Formula, Symmetry, Functional, Distance to the next valence band [eV]
SbPS4, P-1, r2SCAN+rVV10, 0.01
(VO)2(SeO3)3, P2_1/c, r2SCAN meta-GGA, 0.00
C14H10O2N2Cl2, P-1, r2SCAN+rVV10, 0.35
C7H8AgN3O4, P-1, r2SCAN+rVV10, 0.27
C14H17F2NO4, P-1, r2SCAN+rVV10, 0.00
silver fluoride AgF2, I4/mcm, r2SCAN meta-GGA, 0.00
Rb3KSb2O5, Cm, r2SCAN meta-GGA, 0.28
radium hafnium sulfide Ra2HfS4, I4/mmm, r2SCAN+rVV10, 0.00